Calculated properties

Crystal, Symmetry, Functional, "Electrons per atom (filled shells, Pt 5d)", "Band centre from the Fermi level (filled shells, Pt 5d) [eV]", "Electrons per atom (filled shells, Rh 4d)", "Band centre from the Fermi level (filled shells, Rh 4d) [eV]", "Electrons per atom (filled shells, Sb 5s)", "Band centre from the Fermi level (filled shells, Sb 5s) [eV]"
RhPt2Sb, P4/mmm, r2SCAN meta-GGA, 9.0, -3.78, 8.4, -2.69, 1.6, -10.74